First-principles data

CdH₂P₂O₇ in No. 15
functional: r2SCAN
calculated minimum vertical gap between the valence and conduction bands: 5.28 eV

TaVCo in No. 125
functional: MACE-MPA-0 (machine-learned potential)
lowest zone-center optical phonon frequency (negative if imaginary): 54.37 cm^-1

Y₃Co₃Cu(0 0 1) surface in No. 63
functional: r2SCAN
H₂O adsorption energy (r2SCAN): -0.86 eV
NH₃ adsorption energy (r2SCAN): -0.91 eV
E_ads(H₂O) − E_ads(NH₃) (r2SCAN): 0.049 eV

Ba₂LaRuO₆ in No. 2
functional: r²SCAN+rVV10
remark: not the ground state
calculated largest energy gap near the Fermi level: 0.983 eV
calculated highest occupied to lowest unoccupied eigenvalue gap: 0.983 eV

InTiSbO6 in P-31c
functional: r2SCAN
mean In Bader volume: 11.9 Å3
mean Ti Bader volume: 6.8 Å3
mean Sb Bader volume: 8.8 Å3
mean O Bader volume: 12.9 Å3

La2PdCuO6, (11-20) film, about 8 Å thick, with S for the outermost O
functional: PBEsol+DMFT
max. long-lived d moment (PM state): 0.096 μB
largest equal-time local magnetic moment of any d shell: 1.165 μB
quasiparticle mass enhancement: 1.057

Sr₄YZn₅ in No. 123
functional: r2SCAN
mean Sr Bader volume: 21.8 Å3
mean Y Bader volume: 18.6 Å3
mean Zn Bader volume: 34.2 Å3

TbCuS₂ in No. 14, 300 K
functional: r2SCAN
frequency below which phonons contribute 50% of κ_L: 39 cm^-1
frequency below which phonons contribute 90% of κ_L: 102 cm^-1

Li2MnV(PO4)2(OH)2 in P-1
functional: HSE06
calculated band-gap energy: 2.7 eV

Zr₇Co₂Pt₂ in No. 44
functional: r2SCAN
Zr 4d PDOS at E_F (states/eV/Zr atom): 1.03
Co 3d PDOS at E_F (states/eV/Co atom): 0.60
Pt 5d PDOS at E_F (states/eV/Pt atom): 0.24

Mg₄ZnS₃Se₂ in No. 8
functional: HSE06
density: 2.947 g cm⁻³
average distance from each atom to its closest neighbor: 2.441 Å
unit-cell parameter a: 13.48 Å
b-axis length: 4.042 Å
c-axis length: 9.932 Å
interaxial angle β in the conventional cell: 119.8 °

SrPdBi in No. 62
functional: r²SCAN+rVV10
compression modulus: 62 GPa

cadmium(II) telluride, migration of the N interstitial, q = +1, unpaired electrons: 2
functional: RPA+ on HSE06's orbitals
remark: this method missed its lab check
migration energy for three-dimensional diffusion: 0.98 eV

Pm-3m TmIn3(111) on P-3m1 ZrSe2(0001)
functional: r²SCAN+rVV10 with HSE06 band edges
remark: this method failed a lab check: a barrier's change between two metals on one substrate; 4f levels left out
φ_Bn: 0.17 eV
φ_Bp: 0.68 eV

Ba₂SrSb₂ in No. 164
functional: r2SCAN
unit-cell parameter a: 5.800 Å
c-axis length: 7.396 Å
density: 4.669 g cm⁻³
average distance from each atom to its closest neighbor: 3.476 Å
minimum interatomic distance: 3.426 Å

GeSeTe in No. 71
functional: r²SCAN+D3(BJ)
atomic volume: 30 Å³ per atom

Sc2Au3In in P-3m1
functional: r2SCAN
imaginary dielectric function ε_2 (interband only) at 3 eV: 11
imaginary dielectric function ε_2 (interband only) at 5 eV: 9.6

Fm-3m NaBr(110) on Pnma LaYO3(100)
functional: r²SCAN+rVV10
separation work: 0.918 J/m2
shortest distance across the interface: 2.19 Å
interface dipole barrier: -0.363 eV

AgZnPdF₆ in No. 15, 300 K
functional: r2SCAN
intragranular κ_lat along the a axis (grain size 100 nm): 1.4 W m⁻¹ K⁻¹
intragranular κ_lat along the b axis (grain size 100 nm): 1.6 W m⁻¹ K⁻¹
intragrain lattice thermal conductivity along c for a grain size of 100 nm: 0.81 W m⁻¹ K⁻¹

SnSbAsO₆ in No. 149
functional: SOGGA
hole effective mass m_h* harmonically averaged over directions: 0.553 m_e
G_VRH: 47.42 GPa
Young's modulus (Voigt–Reuss–Hill average): 124.9 GPa
c11: 248.3 GPa
c12: 125.0 GPa

CaCoTeO₆ in No. 5
functional: r²SCAN+U shifted to the HSE06 gap
RI (long-wavelength limit): 2.13
optical dielectric constant: 4.54
n(589 nm): 2.25
birefringence in the long-wavelength limit: 0.244
birefringence (λ = 589 nm): 0.318
Abbe's number: 11

C8H16N2NiS2 in C2/c
functional: r²SCAN+rVV10
electron effective mass along the b axis: 11 m_e
conduction-band effective mass 12° off the bc-plane normal: 14 m_e

SrCa₅O₆ in No. 12
functional: r²SCAN shifted to the HSE06 gap
direct absorption onset at α = 1 μm⁻¹: 5.50 eV
calculated offset of the absorption onset above the band gap: 0.31 eV
direct absorption onset at α = 10 μm⁻¹: 5.75 eV
direct contribution to the absorption coefficient at 589 nm: 0.00 per μm
η_max of an ideal 0.5 μm thick solar cell (direct transitions only): 0.0 %

MgIn₂VO₆ in No. 1, 300 K
functional: r²SCAN+U
intragranular κ_lat along the a axis (grain size 100 nm): 4.5 W m⁻¹ K⁻¹
intragranular κ_lat along the b axis (grain size 100 nm): 4.4 W m⁻¹ K⁻¹
intragrain lattice thermal conductivity along c for a grain size of 100 nm: 4.3 W m⁻¹ K⁻¹